When YFe5B2 [Immm] is calculated with r2SCAN, the imaginary dielectric function ε2 (interband only) at 0.5 eV is 52, the imaginary dielectric function ε2 (interband only) at 0.75 eV is 41, the imaginary dielectric function ε2 (interband only) at 1 eV is 36, the imaginary dielectric function ε2 (interband only) at 1.25 eV is 32, the imaginary dielectric function ε2 (interband only) at 1.5 eV is 27 and the imaginary dielectric function ε2 (interband only) at 2 eV is 22.

When monoclinic ordered SrIn0.5Al1.5(010) surface [Cm, monoclinic] (top layer Sr2InAl3, then Sr2InAl3) is calculated with r2SCAN, the displacement of surface strontium atoms away from the middle of the slab is 0.15 angstrom and the displacement of surface indium atoms away from the middle of the slab is 0.06 angstrom.

We ran PBEsol on orthorhombic La2CuOsSi6 [Amm2, orthorhombic] and found that its V/N is 18 Å³ per atom.

We ran r2SCAN on cubic Er2(CO3)3 [I213, cubic] and found that its E(VB) − E(VB−1) is 0.00 eV.

We ran r2SCAN on tetragonal Mg2Pt [I4/mcm, tetragonal] (remark: without LO-TO splitting) and found that its highest Γ-point phonon frequency is 305 cm-1.

We ran r2SCAN+rVV10 on a film of ZrNi3(10-11) (P63/mmc) on BaSe(100) (Fm-3m) (remark: this method failed a lab check: work of separation) and found that its W_sep is 1.42 J m-2.

Experimentally, LiNiO2 (R-3m) has a = 2.885, c = 14.2 Å (hexagonal layered) and a density of 4.78 g/cm³. We ran r2SCAN on O3-lithium nickel oxide and found that its lattice constant a is 2.856 angstrom, its unit-cell parameter c is 14.07 angstrom, its crystallographic density Dx is 4.894 g/cm^3, its average nearest-neighbour interatomic distance is 1.989 angstrom, its shortest O nearest-neighbour distance is 1.953 angstrom and its longest O bond length in the first coordination shell is 2.099 angstrom.

When monoclinic La4Ag2In5 [P2/m, monoclinic] is calculated with r2SCAN, the V/N is 28 Å³ per atom.

When Al2B [P-3m1] (on the lattice of Al2C) is calculated with BEEF-vdW (remark: without LO-TO splitting), the highest Γ-point phonon frequency is 640 cm-1.

We ran r2SCAN+rVV10 on triclinic C10H4Cl5NO2S [P-1, triclinic] and found that its n-type DOS effective mass is 8.4 m₀, its effective density of states for electrons at room temperature is 6.1e+20 cm^-3, its energy separation between the two lowest conduction bands is 0.08 eV, its hole effective mass mh* is 6.4 m₀, its effective hole mass for density of states calculations is 7.5 m₀ and its Nv at room temperature is 5.2e+20 cm^-3.

When tetragonal NaCaP [P4/nmm, tetragonal] is calculated with LDA (remark: doubtful: the cell is unstable against strain in DFT), the single-crystal elastic constant C11 is 53.20 GPa, the single-crystal elastic constant C12 is 0.02 GPa, the single-crystal elastic constant C13 is 25.81 GPa, the single-crystal elastic constant C33 is 44.06 GPa and the single-crystal elastic constant C44 is -15.10 GPa.

When tetragonal Ti2Ru5GaB2 [P4/mbm, tetragonal] is calculated with r2SCAN, the imaginary dielectric function ε2 (interband only) at 0.5 eV is 54, the imaginary dielectric function ε2 (interband only) at 0.75 eV is 26, the imaginary dielectric function ε2 (interband only) at 1 eV is 23, the imaginary dielectric function ε2 (interband only) at 1.25 eV is 21, the imaginary dielectric function ε2 (interband only) at 1.5 eV is 20 and the imaginary dielectric function ε2 (interband only) at 2 eV is 28.

We ran r2SCAN on WZ gallium arsenide (remark: signs depend on the cell's orientation) and found that its Pockels tensor component r33 is -2.74 pm/V, its Pockels tensor component r51 is 0.85 pm/V and its Pockels tensor component r13 is 0.84 pm/V.

When orthorhombic C2Br3N [Cmc21, orthorhombic] (under 3 GPa pressure) is calculated with HSE06+D3, the V/N is 21 Å³ per atom.

When tetragonal Ir4Ge5 [P-4c2, tetragonal] is calculated with r2SCAN, the iridium 5d occupation number per atom is 8.1, the occupied Ir 5d band center relative to the valence band maximum is -3.59 eV, the germanium 4s occupation number per atom is 1.4, the occupied Ge 4s band center relative to the valence band maximum is -9.42 eV, the germanium 4p occupation number per atom is 2.6 and the occupied Ge 4p band center relative to the valence band maximum is -4.39 eV.

We ran r2SCAN on LiBaZr2F11 [I4/m] (at 300 K) and found that its 50% quantile of the κL-weighted phonon frequency distribution for a 100 nm grain size is 52 cm-1 and its 90% quantile of the κL-weighted phonon frequency distribution for a 100 nm grain size is 208 cm-1.

We ran r2SCAN+rVV10 on rhombohedral ScInSe3 [R3m, rhombohedral] and found that its crystallographic density Dx is 4.98 g/cm^3, its decomposition energy ΔEd (compound minus competing phases) is 23 meV atom⁻¹ and its cohesive energy of the solid is 4.30 eV per atom.

When rhombohedral CsK2Mo3F12 [R-3m, rhombohedral] is calculated with r2SCAN+U shifted to the HSE06 gap, the no(589 nm) is 1.51 and the refractive index along the c axis at 589 nm is 1.55.

We ran r2SCAN on tetragonal Hf2MoSi2 [P4/mbm, tetragonal] and found that its heat of formation is -0.8 eV per atom.

We ran r2SCAN+rVV10 on the neutral Te vacancy (V_Te) in monoclinic HgCd3TeS3 [Cm, monoclinic] and found that its ΔM_tot per vacancy is 0.00 Bohr magnetons.

When cubic Yb6Mn23 [Fm-3m, cubic] is calculated with r2SCAN, the magnetization is 0.70 T and the P(EF) is -51 %.

We ran r2SCAN on tetragonal ordered In0.75Ga0.25As [P-4m2, tetragonal] (+0.75% biaxial strain parallel to (110)) and found that its lowest Γ-point phonon frequency excluding acoustic modes (imaginary reported as negative) is 49.24 cm-1.

We ran r2SCAN+rVV10 with HSE06 band edges on Sb on Ge's site in MgGeSb2 [I-42d] (in the growth that favours it most) and found that its defect formation energy of the +1 charge state for EF at the valence band edge is 0.10 eV, its defect formation energy of the 0 charge state for EF at the valence band edge is 0.88 eV and its defect formation energy of the -1 charge state for EF at the valence band edge is 1.71 eV.

We ran vdW-DF2 on HfZrS3Te [P3m1] and found that its density of states within about 0.2 eV of the Fermi energy is 0.277 states/eV per atom.

When a dilute Zr impurity in alpha-tin [Fd-3m, cubic] is calculated with r2SCAN (remark: it replaces Sn), the solution enthalpy referenced to the pure solute element is 1.63 eV, the heat of solution ΔH_sol at the solubility limit is 2.93 eV and the ΔV on adding the solute is 5.0 Å³ per solute atom.

When LiHfPtAl [F-43m] (on the lattice of LiHfPtIn) is calculated with evGW@r2SCAN, the computed bandgap energy is 1.6 eV.

We ran r2SCAN on rhombohedral CaSc2TiO6 [R3, rhombohedral] and found that its frequency of the highest polar LO mode is 736 cm-1.

When orthorhombic NbIrS4 [Pmn21, orthorhombic] is calculated with r2SCAN+rVV10, the computed bandgap energy is 0.4 eV.

We ran r2SCAN+rVV10 on a film of Li(110) (Im-3m) on NiSi(001) (Pnma) and found that its W_sep is 2.53 J m-2, its shortest film–substrate distance is 2.47 angstrom and its contact potential difference Φ(Li) − Φ(NiSi) is -1.36 eV.

We ran r2SCAN on LiSr3RuO6 [R-3c] (at 300 K) and found that its 50% quantile of the κL-weighted phonon frequency distribution for a 100 nm grain size is 72 cm-1 and its 90% quantile of the κL-weighted phonon frequency distribution for a 100 nm grain size is 236 cm-1.

We ran r2SCAN on Sr2BiAlO5 [P21] and found that its heat of formation is -2.7 eV per atom.

We ran r2SCAN on CuCr2S4 [Fd-3m] and found that its lightness in the CIE L*a*b* color space is 65, its b* is -1 and its C* is 1.